r²SCAN predicts that Dy3BeCrS7 [P63] has an avg. spin mag. moment per Cr (own + induced) of 2.86 μB. r²SCAN gives AgAlF₅ [Immm] an avg. spin mag. moment per Ag (own + induced) of 1 μB. r²SCAN+U predicts that ZnCoSi2O6 [C2/c] has an avg. spin mag. moment per Co (own + induced) of 3 μB. r²SCAN predicts that Na₃Cd₂OsO₆ [C2/m] has an avg. spin mag. moment per Os (own + induced) of 2.88 μB. r²SCAN predicts that Cr6AlSn [R-3] (remark: The state that began with all its spins parallel has lost its moments, and lies 284 meV per spin above this order in r2SCAN, which is far less than parallel spins do in the model. So its spins don't follow the model, and none of these values can be relied on) has an avg. spin mag. moment per Cr (own + induced) of 3.35 μB. r²SCAN gives BaAuGe [P6₃/mmc] an avg. spin mag. moment per Ge (own + induced) of 0.15 μB. r²SCAN gives SrAg(SO₄)₂ [P1̄] an avg. spin mag. moment per Ag (own + induced) of 1 μB. r²SCAN gives ZrMnCoSi2 [I-4m2] an avg. spin mag. moment per Mn (own + induced) of 3.4 μB and an avg. spin mag. moment per Co (own + induced) of 1.07 μB. r²SCAN predicts that KCrTeO₆ [P312] has an avg. spin mag. moment per Cr (own + induced) of 1 μB. r²SCAN+U predicts that NaCo₂Mo₂O₁₀H₃ [C2/m] has an avg. spin mag. moment per Co (own + induced) of 3 μB. r²SCAN+U predicts that EuCdPb [P6₃mc] has an avg. spin mag. moment per Eu (own + induced) of 7.01 μB. r²SCAN+U gives CeCrZrO₆ [P4₂nm] an avg. spin mag. moment per Cr (own + induced) of 2 μB. r²SCAN predicts that RbGd₂CuS₄ [Cmcm] has an avg. spin mag. moment per Gd (own + induced) of 7 μB. r²SCAN gives VCo₆Si [P4/mmm] an avg. spin mag. moment per V (own + induced) of 1.45 μB. r²SCAN+rVV10 gives Cu(IO₃)₂·2H₂O [P2₁/c] an avg. spin mag. moment per Cu (own + induced) of 1 μB. r²SCAN gives Ba2CeReO6 [C2/m] an avg. spin mag. moment per Re (own + induced) of 2.93 μB. r²SCAN gives CrSnSeF₂ [P4/mmm] an avg. spin mag. moment per Cr (own + induced) of 4 μB. r²SCAN+rVV10 predicts that OsBrCl₆ [C2/c] has an avg. spin mag. moment per Os (own + induced) of 3 μB. r²SCAN predicts that MgIn(BO₃)₂ [R3̄] has an avg. spin mag. moment per O (own + induced) of 0.17 μB. r²SCAN+U predicts that GdNi₂O₄ [C2/c] has an avg. spin mag. moment per Gd (own + induced) of 7 μB. r²SCAN gives ScMn₄Si₂ [P4₂/mnm] (remark: With all its spins parallel, the crystal lies 194 meV per spin above this order in r2SCAN, which is far more than in the model. So its spins don't follow the model, and none of these values can be relied on) an avg. spin mag. moment per Mn (own + induced) of 2.99 μB. r²SCAN gives Sr₃CuFe₂O₉ [P3̄m1] an avg. spin mag. moment per Fe (own + induced) of 2.84 μB. r²SCAN+U gives CuMg₂Nb₂O₈ [C2/c] an avg. spin mag. moment per Cu (own + induced) of 1 μB. r²SCAN gives La₄MnOSe₆ [P6₃mc] an avg. spin mag. moment per Mn (own + induced) of 5 μB.